r2SCAN + SOC run on La2CoAuN in P4/mmm, no. 123 finished: m_L(Co) with spins along the a direction = 0.087 μ_B